ordered Ge$_{0.5}$Si$_{0.5}$S$_{2}$ in I$\bar{4}$; r²SCAN; volume of the unit cell (12 atoms) 279.2 Å³